Simulation summary

GaY3Se4S2 (space group P1) / GGA-PBEsol / volume 24.1 Å³ per atom
BaBiO2(NO3) (space group Cm) / r2SCAN meta-GGA / quadrupole coupling size (Bi) 408 MHz / highest NQR line (Bi) 67.2 MHz